Crystal; Space group; Functional; Remark; Result
InTi4MgN2; P-6m2; DFT (r2SCAN); -; "volume of the conventional unit cell 116.1 Å³; number of formula units Z 1"
Y3O8Se2Cl; Pnma; DFT (r2SCAN); -; "unit cell volume 887.6 Å³; number of atoms in the cell 56"
W4Ti2ScC7; R-3m; DFT (r2SCAN); -; "cell volume V (hexagonal axes) 438.5 Å³; number of formula units Z 3"
Ba2SnTe3; Pmn21; r²SCAN+rVV10; -; unit cell volume (Z = 2) 483.4 Å³
GdBiCu2O2S2; P4mm; DFT (r2SCAN); -; volume of the conventional unit cell (8 atoms) 125.9 Å³
Pd4LiO5; P4_2/mmc; DFT (r2SCAN); -; "unit cell volume 239.8 Å³; number of formula units Z 2"
In2B3Se3; P-1; DFT (r2SCAN); -; volume of the conventional unit cell (Z = 4) 1173 Å³
NaSH; P4/nmm; PBE+D3(BJ); -; "unit cell volume 107.2 Å³; number of formula units Z 2"
YB6; Pm-3m; PBEsol+SOC; -; cell volume (7 atoms) 67.68 Å³
GaSc2N3; P-3m1; DFT (PBE); -; unit cell volume (6 atoms) 65.66 Å³
In3Ag8; C2/m; DFT (r2SCAN); -; "conventional cell volume 407.1 Å³; number of atoms in the cell 22"
ZnFe7C; I-4m2; DFT (PBE); -; "cell volume 201.8 Å³; number of formula units Z 2; volume per atom 11.21 Å³"
CoFe6Mo; P-6m2; DFT (PBEsol); -; "volume of the conventional unit cell 84.31 Å³; number of formula units Z 1; volume per atom 10.54 Å³"
Cd8Se7Te; C2/m; DFT (r2SCAN); -; "volume of the conventional unit cell 760.2 Å³; number of atoms in the cell 32; volume per atom 23.76 Å³"
InNaS2; I-42d; DFT (PBEsol); -; conventional cell volume (Z = 4) 416.8 Å³
Ba6FeCoC8; P-1; PET-OMat-S (machine-learned potential); -; "cell volume 344.7 Å³; number of formula units Z 1"
CdSc2C; P4/nmm; DFT (PBEsol); -; "unit cell volume 135.8 Å³; number of atoms in the cell 8"
Mg7ZnAl8O8N8; P1; hybrid DFT (HSE06); -; "volume of the unit cell 354.6 Å³; number of formula units Z 1"
WTl2Br6; I4/m; r²SCAN+U+rVV10; -; "conventional cell volume (18 atoms) 547.4 Å³; volume per atom 30.41 Å³"
TiPdCuIn; F-43m; PET-OMat-S (machine-learned potential); -; "volume of the conventional unit cell (Z = 4) 257.4 Å³; volume per atom 16.09 Å³"
Mn6Li2Na3P6; Cmm2; DFT (PBE); -; "volume of the unit cell 599.8 Å³; number of atoms in the cell 34"
γ-KNO3; -; PET-MAD-S 1.6+D3(BJ) (machine-learned potential); doubtful: it relaxed to a cell whose proportions differ from the given one's by over 8%; unit-cell volume (hexagonal axes, 15 atoms) 216.2 Å³
MgO; Fm-3m; hybrid DFT (HSE06); -; "unit cell volume 74.16 Å³; number of formula units Z 4; volume per atom 9.270 Å³"
LaCu2GaSi; P4/nmm; DFT (r2SCAN); -; volume of the conventional unit cell (10 atoms) 176.0 Å³